Zn₃MnO₄ [Pmmm, No. 47] by DFT (PBEsol) → shear modulus (VRH average) 59.36 GPa, Young's modulus (Voigt–Reuss–Hill average) 160.5 GPa, maximum spin magnetic moment on a single atom 4.166 μB, Poisson's ratio νH in the Hill approximation 0.352, polycrystalline longitudinal sound velocity 6.283 km/s, polycrystalline transverse sound velocity 3.003 km/s
Bi2Sb2S3 [R-3m] by HSE06 hybrid DFT → calculated band gap with SOC 0.20 eV
Ti₂PoO₆ [Pbcn, No. 60], (310) facet by r2SCAN meta-GGA → valence band maximum below the vacuum level 6.78 eV
CaPb₂Te₂Se [Immm, No. 71] by DFT (PBEsol) → polycrystalline transverse sound velocity 1.906 km/s, Debye characteristic temperature from elastic data 200.5 K